r²SCAN predicts that VPd5Pt2 (space group Pbam, #55) has a V 3d partial density of states at the Fermi level per eV per V atom of 1.43, a Pd 4d partial density of states at the Fermi level per eV per Pd atom of 0.77 and a Pt 5d partial density of states at the Fermi level per eV per Pt atom of 0.89.
r2SCAN with HSE06 band edges predicts that the Fe_Cu defect in sulvanite (Cu3VS4) has an E_ZPL (electron capture, initial charge +1) of 1.77 eV, a relaxation energy E_rel (electron capture, initial charge +1) of 0.03 eV, a photoluminescence peak energy for radiative recombination of a conduction-band electron with the defect in charge state +1 of 1.74 eV and a spectral width of the emission at T = 300 K (e⁻ capture, initial q = +1) of 0.09 eV.
r2SCAN+rVV10 predicts that CdNpO2(TeO3)2 (space group C2/m, #12) has an energy above the convex hull of 32 meV/atom, a cohesive energy of 4.65 eV/atom, a density ρ of 6.69 g cm⁻³ and a formation energy with SOC of -1.814 eV/atom.
r²SCAN gives Rb2NpIr3O12 (space group R-3m) an average volume per atom of 15.2 A^3/atom.
r2SCAN with spin–orbit coupling gives Fe6NiGe (space group C2/m, #12) a MAE density of 0.56 MJ/m³, a magnetic anisotropy ΔE of 0.047 meV per magnetic atom, an anisotropy field of 0.67 T, a magnetic hardness parameter κ of 0.40, a theoretical maximum energy product of 761 kJ/m³ and a magnetic polarization J (spin only) of 2.10 T.
PBEsol with spin–orbit coupling predicts that full-Heusler MgPd2Sb has an unscreened plasma frequency of 5.6 eV, a root-mean-square Fermi velocity of 0.79 ×10⁶ m/s, an electron–phonon coupling-weighted log-average phonon energy ħω_log of 7.2 meV, a coupling-weighted RMS phonon energy of 10 meV, a λ⟨ω²⟩ of 68 meV² and an energy below which phonons contribute 50% of the EPC constant λ of 6.7 meV.
HSE gives the O_i defect in amorphous Y2O3 (site mean, ε_F = ε_VBM, chemical potential taken from the total energy of the O2 molecule) (remark: this method failed its lab check; a learned potential made the glass) a defect formation energy (q = 0) of 0.13 eV, a defect formation energy (q = -1) of 2.23 eV and a defect formation energy (q = -2) of 3.46 eV.
r²SCAN predicts that CoRu6Cu5 (space group Immm) has an average DOS within approximately ±0.4 eV of the Fermi level of 1.177 states/eV per atom.
PET-MAD-S 1.6 (machine-learned potential) gives Ge3C (space group P-6m2) an average volume per atom of 17.5 A^3/atom.
r2SCAN+U+rVV10 gives Mn(H2SO4)2(HSO4)2 (space group P2_1/c, #14) a shear modulus μ of 14.5 GPa, an elastic modulus of 35.7 GPa, a ν of 0.23, a density ρ of 2.53 g cm⁻³, a bulk modulus under hydrostatic loading of 19.1 GPa and a universal anisotropy index A^U of 1.4.
r2SCAN+rVV10 shifted to the HSE06 gap predicts that K2NiAs2 (space group Cmcm, #63) has a refractive index along the a axis at 589 nm of 4.64, a refractive index along the b axis at 589 nm of 3.30 and a real part of the refractive index for E ∥ c at 589 nm of 3.97.
r2SCAN+rVV10 predicts that the cubic LaAlO3 (110)/Li2AgSb (110) interface has a work of separation of 1.30 J/m^2, a closest atomic contact across the interface of 1.78 angstrom and an interface dipole of -1.09 eV.
r2SCAN with HSE06 band edges predicts that a film of Ni2Si on Ga2AsSb (110) (remark: this method failed a lab check: a barrier's change between two contacts on one III–V crystal; this method failed a lab check: a barrier's change between two nitrides or other such compounds on Si or Ge) has a Schottky barrier Φ_n of 0.10 eV and a Schottky barrier Φ_p of 0.31 eV.
r²SCAN predicts that Ag2CuAsS4 (space group I-42m, #121) has a lowest zone-center optical phonon frequency (negative if imaginary) of 41.96 cm⁻¹.
r2SCAN+rVV10 predicts that the MoB2 (01-12)/YVO4 (100) interface has a closest atomic contact across the interface of 1.44 angstrom and an interface dipole of -0.35 eV.
r2SCAN+U and HSE06 gives iron titanium trioxide (space group P1, #1) (remark: signs depend on the cell's orientation) a piezoelectric stress coefficient e21 of 0.07 C m⁻², a piezoelectric stress coefficient e22 of 0.30 C m⁻², a piezoelectric stress coefficient e23 of -0.06 C m⁻², a piezoelectric stress coefficient e24 of 0.06 C m⁻², a piezoelectric stress coefficient e25 of 0.03 C m⁻² and a piezoelectric stress coefficient e26 of 0.17 C m⁻².